According to DFT-HSE06, As1 Li1 O3 in C2/c, monoclinic has a magnetic moment per formula unit of 0.00 μB. According to DFT-r2SCAN, Nb2C3 in R-3m has a total spin moment of 0.00 μB/formula unit. At the optB88-vdW level, Fe2 O4 Si1 in Pnma, orthorhombic (remark: in its own antiferromagnetic order) shows a magnetic moment of 0.00 μB per formula unit. At the r2SCAN+rVV10 level, Cs2 I6 La1 Li1 in P3̄m1, trigonal shows a net moment per formula unit of 0.00 μB. At the PBE+U level, La4 Na1 O8 V1 in Cmmm, orthorhombic shows a total magnetic moment per formula unit of 0.00 μB. According to r2SCAN+rVV10, In1 N1 S1 Zn1 in R3m, rhombohedral has a total spin moment per formula unit of 0.00 μB. According to DFT-r2SCAN, ZrRhPb in F-43m has a magnetic moment of 0.00 μB/formula unit. At the r2SCAN+rVV10 level, Sc2 Te3 in P3̄1c, trigonal shows a total spin moment of 0.00 μB per formula unit. At the DFT-r2SCAN level, Ag1 N1 Sc2 Ti1 in P4/mmm, tetragonal shows a net magnetic moment of 0.00 μB per formula unit. At the DFT-PBE level, CrRh2Zn in Fm-3m shows a total magnetic moment per formula unit of 0.00 μB. According to r2SCAN+rVV10, Cu2 Ge1 Te4 Zn1 in I4̄, tetragonal has a total magnetic moment of 0.00 μB/formula unit. According to r2SCAN+U, Tl2SrFe3F12 in C2/m has a net magnetic moment of 4.00 μB/formula unit. At the DFT-PBEsol level, Cu1 Mn2 Sb1 Se4 in Cm, monoclinic shows a magnetic moment of 0.00 μB per formula unit. At the r2SCAN+rVV10 level, Fe8 Se18 Sn1 in P1̄, triclinic shows a net moment per formula unit of 0.00 μB. At the DFT-HSE06 level, Cd1 Cr2 S3 Se1 in Imm2, orthorhombic shows a magnetic moment of 6.00 μB per formula unit. According to DFT-r2SCAN, C16 Ca1 Ta8 Zr7 in P1̄, triclinic has a magnetic moment of 0.00 μB/formula unit. At the r2SCAN+rVV10 level, F6 Hg3 Mg1 in R32, rhombohedral shows a net moment of 0.00 μB/formula unit. At the DFT-r2SCAN level, Hf2 Si2 V1 in P4/mbm, tetragonal shows a magnetic moment of 0.00 μB/formula unit. At the DFT-r2SCAN level, Mg1 Na1 O6 Sc1 W1 in R3, rhombohedral shows a net moment of 0.00 μB/formula unit. At the DFT-HSE06 level, Al2 O9 Rh4 in P3̄c1, trigonal shows a magnetic moment per formula unit of 0.00 μB. At the r2SCAN+D3 level, β-Ti₃Au (remark: in its own antiferromagnetic order) shows a magnetic moment of 0.00 μB per formula unit. According to DFT-r2SCAN, Sr4Ir2O9 in P-3m1 has a net magnetic moment of 4.00 μB per formula unit. At the DFT-r2SCAN level, Be1 Fe2 V1 in Fm3̄m, cubic shows a total spin moment per formula unit of 0.98 μB. According to DFT-PBEsol, KMnSb in P4/nmm (remark: not the ground state) has a magnetic moment of 4.04 μB per formula unit. At the HSEsol level, Ge1 In18 S35 Sb6 in Pm, monoclinic (remark: the magnetic order is undecided) shows a magnetic moment of 2.00 μB per formula unit. According to DFT-r2SCAN, Na2Dy2Cu4Sc2S9 in C2/m (remark: 4f moments left out) has a total magnetic moment of 0.00 μB/formula unit. At the DFT-r2SCAN level, WFePd4 in P4/mmm shows a magnetic moment of 0.00 μB/formula unit. At the DFT-r2SCAN level, C4 Cr2 Ti1 V1 in P3̄m1, trigonal shows a net moment of 0.00 μB/formula unit. At the SOGGA11 level, Fe4 H4 Ti1 Zr3 in Fmm2, orthorhombic (remark: another spin order may be lower) shows a magnetic moment of 3.64 μB/formula unit. According to DFT-r2SCAN, Cu2 Fe1 Mn1 S4 in Pmn2₁, orthorhombic has a total spin moment of 0.00 μB per formula unit. At the DFT-r2SCAN level, As4 Cu1 Mn4 Ni3 in P4̄3m, cubic shows a magnetic moment of 17.01 μB/formula unit. At the DFT-r2SCAN level, In2TiO5 in Pnma shows a net magnetic moment per f.u. of 0.00 Bohr magnetons.